DFT results

- CuMn₅S₈ in F4̄3m, No. 216: r2SCAN Cu local moment -0.19 μ_B
- TlCaTiCl₆ in C2/c, No. 15: r²SCAN+U+rVV10 Ti local moment 0.84 μ_B
- In₂PaI₄Cl₂ in C2/m, No. 12: r²SCAN+rVV10 Pa local moment 0.93 μ_B
- FeNi₆Pd in P4/mmm, No. 123: r2SCAN Fe local moment 3.12 μ_B, Pd local moment 0.19 μ_B
- RuIrF₆ in R3̄, No. 148: r2SCAN Ru local moment 0.62 μ_B
- FeCo₃ in P4/mmm, No. 123: r2SCAN Fe local moment 2.90 μ_B
- Co₂Ni₃Cu in P3̄m1, No. 164: r2SCAN Ni local moment 0.69 μ_B, Cu local moment 0.05 μ_B
- LiNpAsO in P4/nmm, No. 129: r2SCAN Np local moment 2.80 μ_B, As local moment -0.13 μ_B, O local moment -0.05 μ_B